| Formula | Space group | Functional | Result |
|---|---|---|---|
| tetragonal I3 K1 Sr1 | P4/mbm | PET-MAD-S 1.6 (machine-learned potential) | volume of the unit cell 482.5 Å³; number of atoms in the cell 10 |
| hexagonal B1 Se1 | P63/mmc | rev-vdW-DF2 | volume of the unit cell (Z = 2) 53.82 Å³ |
| tetragonal Tb1 Te4 Tl1 | P4/nbm | DFT-r2SCAN | volume of the unit cell 406.3 Å³; number of atoms in the cell 12 |
| Ca2CdZnTe4 | I-4 | DFT-PBEsol | volume of the unit cell 579.6 Å³; number of atoms in the cell 16 |
| rhombohedral B8 Cr3 V1 | R-3m | DFT-r2SCAN | volume of the unit cell (hexagonal axes) 568.8 Å³; number of atoms in the cell 72 |
| InV3O8 | P21/m | DFT-r2SCAN | volume of the unit cell 325.2 Å³; number of atoms in the cell 24 |
| monoclinic Ba1 O11 Ti5 | P21/c | r2SCANh | volume of the unit cell (Z = 4) 800.4 Å³ |
| tetragonal Ge2 Pt2 Rb1 | I4/mmm | DFT-r2SCAN | volume of the unit cell 239.3 Å³; number of formula units Z 2 |
| Sr2Mg3AgAs4 | P3m1 | DFT-r2SCAN | volume of the unit cell 247.3 Å³; number of formula units Z 1; volume per atom 24.73 Å³ |
| monoclinic Al1 In1 N3 Sc1 | C2/m | DFT-r2SCAN | volume of the unit cell 258.9 Å³; number of formula units Z 4; volume per atom 10.79 Å³ |
| bcc Mo | - | DFT-PBEsol | volume of the unit cell (2 atoms) 30.73 Å³ |
| orthorhombic Cd1 O3 Sn1 | Pnma | MACE-MPA-0 (machine-learned potential) | volume of the unit cell (20 atoms) 251.0 Å³ |
| CuTi16Sn3O40 | P1 | HSEsol | volume of the unit cell (60 atoms) 623.4 Å³ |
| monoclinic C1 Si3 | Cm | DFT-PBEsol | volume of the unit cell 229.9 Å³; number of atoms in the cell 16 |
| triclinic K1 Nd1 O8 S2 | P-1 | DFT-r2SCAN | volume of the unit cell 317.8 Å³; number of formula units Z 2 |
| trigonal Al1 In5 N6 | P31m | DFT-PBE | volume of the unit cell (12 atoms) 180.2 Å³ |